First-principles data

r²SCAN gives manganese iron cobalt germanide (Mn₆Fe₂Co₃Ge) in Amm2, No. 38 a magnetization M of 1.9 Bohr magnetons per atom.
r²SCAN predicts that V₃Rh₂Ir intermetallic in Cmmm, No. 65 has a magnetization M of 0.0 Bohr magnetons per atom.
r²SCAN gives gadolinium iron garnet (Gd₃Fe₅O₁₂) a magnetization M of 2.3 Bohr magnetons per atom. When Gd3Fe5O12 (Ia-3d) is measured, the saturation moment per atom is 0.8 μB (garnet).
r2SCAN+U gives Fe2HfF8 in I-42m a magnetization M of 0.0 Bohr magnetons per atom.
r2SCAN+U predicts that BiVSbO₆ in C2/c, No. 15 has a magnetization M of 0.1 Bohr magnetons per atom.
r²SCAN gives lithium barium iridium fluoride (LiBaIrF₆) in P2₁/c, No. 14 a magnetization M of 0.0 Bohr magnetons per atom.
LDA gives titanium vanadium oxide (TiVO₄) in Pnc2, No. 30 a magnetization M of 0.2 Bohr magnetons per atom.
r2SCAN+U gives La5Ti4OsO18 in R3 a magnetization M of 0.0 Bohr magnetons per atom.
r²SCAN gives Nb₆FeIn intermetallic in Pm3̄, No. 200 a magnetization M of 0.0 Bohr magnetons per atom.
r2SCAN+U+rVV10 gives FeNF₂ in C2/m, No. 12 a magnetization M of 1.0 Bohr magnetons per atom.
vdW-DF3-opt2 gives Gd5Si3 in P63/mcm a magnetization M of 4.6 Bohr magnetons per atom.
r2SCAN+rVV10 gives mercury zinc selenide (HgZn₂Se₃) in I4̄m2, No. 119 a magnetization M of 0.0 Bohr magnetons per atom.